r2SCAN+U predicts that Ca₂₇Mn₄SnO₃₂ in Cmmm has a bulk modulus of 121 GPa.
r2SCAN meta-GGA predicts that a (0001)-oriented surface of YNi₄B in P6/mmm (terminated by 3 Ni over YB₂) has a work function of 4.87 eV.
DFT (PBEsol) predicts that NbPdGe in P-6m2 (on the lattice of HfPdGe) has a resistivity times mean free path, ρλ (in the basal plane) of 14.42 10⁻¹⁶ Ω m² and a resistivity times mean free path, ρλ (along c) of 10.19 10⁻¹⁶ Ω m².
DFT-LDA gives VSnS₂Se₂ in P3̄m1 (biaxial ε_∥ = +1%, (0001) plane) a density of states within about 0.2 eV of the Fermi level of 0.384 states/eV per atom, a spin polarisation near the Fermi level of 71.34 % and a largest spin moment on one atom of 1.134 μB.
r2SCAN+rVV10 gives CaLa₃S₄ in Pm3̄m an electrons per atom (filled shells, La 5d) of 2.1, an electrons per atom (filled shells, La 4f) of 0.2, a band centre from the Fermi level (filled shells, La 4f) of -2.74 eV, an electrons per atom (filled shells, S 3p) of 4.7 and a band centre from the Fermi level (filled shells, S 3p) of -4.69 eV.
r2SCAN meta-GGA predicts that GdIn in Pmmm has a unscreened plasma energy of free electrons of 3.86 eV, a least unscreened plasma energy over polarisations of 2.52 eV, a lowest plasmon of 12.38 eV, a sunlight absorbed by an opaque piece of 45 %, a daylight through a 10 nm film of 23 % and a width of hyperbolic range of 0.00 eV.
r2SCAN meta-GGA predicts that Ag₆F₅ in C2/m has an elastic constant (C44) of 12.3 GPa, an elastic constant (C55) of 20.6 GPa, an elastic constant (C66) of 12.1 GPa, an elastic constant (C15) of 11.0 GPa, an elastic constant (C25) of 4.7 GPa and an elastic constant (C35) of 12.6 GPa.
HSE06 hybrid DFT predicts that the point defect F(O) (4-fold site) in LiO₂ in P2₁/c (1 in every 32 substituted) (remark: doubtful) has a calculated gap between filled and empty levels of 1.059 eV and a net spin moment of the cell of 1 μB.
r2SCAN meta-GGA gives KFe₂S₃ in Cmcm (at 300 kelvin) a lattice thermal conductivity of 1.1 W/(m K), an isotopically pure lattice thermal conductivity of 1.1 W/(m K), a lattice thermal conductivity in 100 nm grains of 1.0 W/(m K), a lattice thermal diffusivity of 0.69 mm²/s, an isochoric heat capacity of 1.63 MJ/(m³ K) and a heat capacity weighted anharmonic linewidth percent of frequency of 4.8.
r2SCAN meta-GGA gives Ti₃IrN in Pm3̄m an electrons per atom (filled shells, Ti 3d) of 2.7, a band centre from the Fermi level (filled shells, Ti 3d) of -2.30 eV, an electrons per atom (filled shells, Ir 5d) of 8.0, a band centre from the Fermi level (filled shells, Ir 5d) of -2.69 eV, an electrons per atom (filled shells, N 2p) of 4.2 and a band centre from the Fermi level (filled shells, N 2p) of -5.50 eV.
r2SCAN meta-GGA gives TiTaSb in I4/mmm a states at the Fermi level per eV per atom of its element (Ti 3d) of 1.00, a states at the Fermi level per eV per atom of its element (Ta 5d) of 0.42, a states at the Fermi level per eV per atom of its element (Sb 5s) of 0.008 and a states at the Fermi level per eV per atom of its element (Sb 5p) of 0.094.
r2SCAN meta-GGA predicts that Ta₂Rh₂Au in P4/mbm has a colour CIELAB (L*) of 75, a colour CIELAB (a*) of 0.00, a colour CIELAB (b*) of -1 and a colour CIELAB (C*) of 1.